{"compound": "Ho₂Mo₂C₃", "space_group": "#12", "method": "r2SCAN", "ΔEf [eV per atom]": -0.45}
{"compound": "Sr₂AuZnN", "space_group": "#11", "method": "r2SCAN", "unsigned quadrupole coupling constant (QCC) of N [MHz]": 1.10, "highest nuclear quadrupole resonance frequency of nitrogen [MHz]": 0.854}